Calculated properties

[HSE06] Li2PbHgBr6 (R3, #146): calculated band gap = 2.98 eV
[r2SCAN] V3CrRu4 (Pmmm, #47): V 3d electron count per atom (filled states) = 3.7, centre of gravity of the occupied V 3d states with respect to the Fermi energy = -2.81 eV, Cr 3d electron count per atom (filled states) = 4.9, centre of gravity of the occupied Cr 3d states with respect to the Fermi energy = -2.24 eV, Ru 4d electron count per atom (filled states) = 7.3, centre of gravity of the occupied Ru 4d states with respect to the Fermi energy = -3.44 eV